Simulation summary

r2SCAN+rVV10 predicts that monoclinic CdBeTe₂ (Cm, No. 8) has a Cv(50 K) of 38.8 J/(mol K), a Cv(100 K) of 63.2 J/(mol K), a Cv(200 K) of 83.2 J/(mol K), a Cv(298 K) of 91.2 J/(mol K), a Cv(600 K) of 97.2 J/(mol K) and a Cv(1000 K) of 98.8 J/(mol K).
r2SCAN predicts that tetragonal La₂MnZnAs₂O₂ (P4̄m2, No. 115) has a Cv(50 K) of 52.8 J/(mol K), a Cv(100 K) of 113.6 J/(mol K), a Cv(200 K) of 164.0 J/(mol K), a Cv(298 K) of 181.6 J/(mol K), a Cv(600 K) of 194.4 J/(mol K) and a Cv(1000 K) of 197.6 J/(mol K).